Q: What does r²SCAN+rVV10 give for ThSe2 (Pnma)?
A: The Pugh's ratio B/G is 2.67, the longitudinal sound velocity v<sub>L</sub> is 3.93 km s⁻¹, the transverse sound velocity is 1.97 km s⁻¹, the average sound speed v<sub>avg</sub> is 2.21 km s⁻¹, the T<sub>Debye</sub> is 223 K and the minimum lattice thermal conductivity is 0.51 W/m·K.

Task: estimate the r²SCAN+U result for TaVO<sub>4</sub> (No. 12).
Answer: Pugh's ratio B/G 2.84, longitudinal sound velocity v<sub>L</sub> 6.58 km s⁻¹, transverse sound velocity 3.22 km s⁻¹, average sound speed v<sub>avg</sub> 3.62 km s⁻¹, T<sub>Debye</sub> 461 K and minimum lattice thermal conductivity 1.3 W/m·K